{"formula": "ordered Mg0.25Zn0.75O", "sg": "P3m1, trigonal", "xc": "GGA-PBEsol", "cell volume V [Å³]": 94.56, "number of atoms in the cell": 8, "volume per atom [Å³]": 11.82}
{"formula": "ZrSi2", "sg": "P6222", "xc": "GGA-PBEsol", "cell volume V (Z = 3) [Å³]": 146.4}
{"formula": "2H-SiC", "sg": "P63mc", "xc": "r²SCAN+rVV10", "cell volume V [Å³]": 41.24, "number of atoms in the cell": 4}
{"formula": "YScNb2O8", "sg": "P2, monoclinic", "xc": "MACE-MPA-0 (machine-learned potential)", "cell volume V (Z = 1) [Å³]": 151.8, "volume per atom [Å³]": 12.65}